Calculated properties

Compound & Symmetry & Theory & Electronic DOS in a window of about ±0.2 eV centered on the Fermi energy [states/eV per atom] \\
\hline
YNb2Al4 & I4/mmm & DFT (LDA) & 0.575 \\